Computed values

Compound; Space group; System; Functional; Result
Ca2Ga4MgPt3; P-4m2; -; r2SCAN; "ΔE_hull 54 meV per atom; cohesive energy per atom 4.25 eV/atom; DOS(EF) 0.48 per eV per atom; unenhanced Sommerfeld coefficient γ 11.2 mJ/(mol K²); crystal density 8.37 g/cm^3; formation enthalpy with spin-orbit coupling -0.807 eV/atom"
GaMg3Pt2; Fd-3m; -; r2SCAN; "ΔE_hull 8 meV per atom; cohesive energy per atom 3.99 eV/atom; DOS(EF) 0.36 per eV per atom; unenhanced Sommerfeld coefficient γ 5.04 mJ/(mol K²); crystal density 8.53 g/cm^3; formation enthalpy with spin-orbit coupling -0.746 eV/atom"
InScY6; P4/mmm; -; r2SCAN; "ΔE_hull 64 meV per atom; cohesive energy per atom 4.02 eV/atom; DOS(EF) 0.83 per eV per atom; unenhanced Sommerfeld coefficient γ 15.68 mJ/(mol K²); crystal density 4.77 g/cm^3"
AsCr2Se; P-6m2; -; r2SCAN; "ΔE_hull 11 meV per atom; cohesive energy per atom 3.65 eV/atom; DOS(EF) 0.22 per eV per atom; unenhanced Sommerfeld coefficient γ 2.04 mJ/(mol K²); crystal density 5.94 g/cm^3"
Ba2MgPt2; Immm; -; r2SCAN; "ΔE_hull 82 meV per atom; cohesive energy per atom 4.16 eV/atom; DOS(EF) 0.60 per eV per atom; unenhanced Sommerfeld coefficient γ 7.15 mJ/(mol K²); crystal density 8.33 g/cm^3; formation enthalpy with spin-orbit coupling -0.691 eV/atom"
AgMnO2; C2/m; -; r2SCAN+U; "vibrational entropy at 50 K 9.2 J/(mol K); vibrational entropy at 100 K 27.6 J/(mol K); vibrational entropy at 200 K 62.8 J/(mol K); vibrational entropy at 298 K 92.0 J/(mol K); vibrational entropy at 600 K 153.6 J/(mol K); vibrational entropy at 1000 K 202.4 J/(mol K)"
GaSiTi2; Amm2; -; r2SCAN; "ΔE_hull 43 meV per atom; cohesive energy per atom 4.86 eV/atom; DOS(EF) 0.51 per eV per atom; unenhanced Sommerfeld coefficient γ 4.84 mJ/(mol K²); crystal density 5.17 g/cm^3"
Pt3Sc7; P63mc; -; r2SCAN; "ΔE_hull 69 meV per atom; cohesive energy per atom 5.40 eV/atom; DOS(EF) 1.22 per eV per atom; unenhanced Sommerfeld coefficient γ 28.7 mJ/(mol K²); crystal density 6.91 g/cm^3; formation enthalpy with spin-orbit coupling -0.874 eV/atom"
In2TiY2; Immm; on the lattice of Y2ScIn2; PBEsol+DMFT; electronic specific heat coefficient 23.705 mJ/(mol K²)
GaRuTa6; Pm-3; -; r2SCAN; "ΔE_hull 43 meV per atom; cohesive energy per atom 7.35 eV/atom; DOS(EF) 0.58 per eV per atom; unenhanced Sommerfeld coefficient γ 11.04 mJ/(mol K²); crystal density 15.33 g/cm^3; formation enthalpy with spin-orbit coupling -0.242 eV/atom"
AgS4SnZr; Imma; -; r2SCAN; "ΔE_hull 15 meV per atom; cohesive energy per atom 4.34 eV/atom; DOS(EF) 0.31 per eV per atom; unenhanced Sommerfeld coefficient γ 5.18 mJ/(mol K²); crystal density 4.60 g/cm^3; formation enthalpy with spin-orbit coupling -0.964 eV/atom"
Al3Nb2; Fdd2; -; r2SCAN; "ΔE_hull 60 meV per atom; cohesive energy per atom 5.10 eV/atom; DOS(EF) 0.53 per eV per atom; unenhanced Sommerfeld coefficient γ 6.20 mJ/(mol K²); crystal density 5.45 g/cm^3"
FeMn; P-6m2; -; PBEsol; "lowest ω_opt(Γ) (< 0 if imaginary) 209.7 cm-1; αV/3 (300 K) 7.522 10⁻⁶/K; linear thermal expansion coefficient perpendicular to the c axis at 300 K 5.696 10⁻⁶/K; linear thermal expansion coefficient parallel to the c axis at 300 K 11.17 10⁻⁶/K; thermodynamic Grüneisen parameter γth at 300 K 1.895; constant-pressure heat capacity (Cp) at 300 K 46.72 J/(mol K)"
Ba2GaNbO6; Fm-3m; -; PET-OMAD-S (machine-learned potential); "lowest ω_opt(Γ) (< 0 if imaginary) 122.2 cm-1; αV/3 (300 K) 10.33 10⁻⁶/K; thermodynamic Grüneisen parameter γth at 300 K 1.867; constant-pressure heat capacity (Cp) at 300 K 209.5 J/(mol K); 298.15 K entropy 227.3 J/(mol K)"
AlCr3Mg2S8; R-3m; -; r2SCAN; "vibrational entropy at 50 K 14 J/(mol K); vibrational entropy at 100 K 69 J/(mol K); vibrational entropy at 200 K 207 J/(mol K); vibrational entropy at 298 K 321 J/(mol K); vibrational entropy at 600 K 547 J/(mol K); vibrational entropy at 1000 K 721 J/(mol K)"
AuGa4Pt3Y2; P-4m2; -; r2SCAN; "ΔE_hull 26 meV per atom; cohesive energy per atom 4.95 eV/atom; DOS(EF) 0.48 per eV per atom; unenhanced Sommerfeld coefficient γ 11.2 mJ/(mol K²); crystal density 11.01 g/cm^3; formation enthalpy with spin-orbit coupling -0.938 eV/atom"
Au4Ba8Sr; C2/m; -; r2SCAN; "ΔE_hull 20 meV per atom; cohesive energy per atom 2.95 eV/atom; DOS(EF) 0.80 per eV per atom; unenhanced Sommerfeld coefficient γ 24.6 mJ/(mol K²); crystal density 5.02 g/cm^3; formation enthalpy with spin-orbit coupling -0.506 eV/atom"
1T-vanadium(IV) sulfide (VS2); P-3m1; -1.5% biaxial strain in the (10-10) plane, other dimensions held; PBEsol+DMFT; electronic specific heat coefficient 6.969 mJ/(mol K²)
AlCo4Ti3; P4/mmm; -; PBEsol+DMFT; electronic specific heat coefficient 38.152 mJ/(mol K²)
MgBeO2; Cm; -; PBEsol; "mean high-frequency relative permittivity 3.120; αV/3 (300 K) 6.154 10⁻⁶/K; thermodynamic Grüneisen parameter γth at 300 K 0.895; constant-pressure heat capacity (Cp) at 300 K 65.96 J/(mol K); 298.15 K entropy 48.68 J/(mol K); long-wavelength refractive index n∞ averaged over polarisation directions 1.766"
Al2C2FeV3; P3m1; -2% biaxial strain in the (0001) plane; PBEsol+DMFT; electronic specific heat coefficient 44.400 mJ/(mol K²)
GdPd2In; Immm; -; PBEsol+DMFT; electronic specific heat coefficient 5.248 mJ/(mol K²)
AlCa8; I4/mmm; -; r2SCAN; "ΔE_hull 68 meV per atom; cohesive energy per atom 2.26 eV/atom; DOS(EF) 0.70 per eV per atom; unenhanced Sommerfeld coefficient γ 14.85 mJ/(mol K²); crystal density 1.71 g/cm^3"
B3CNb8; C2/m; -; PBEsol+DMFT; electronic specific heat coefficient 23.96 mJ/(mol K²)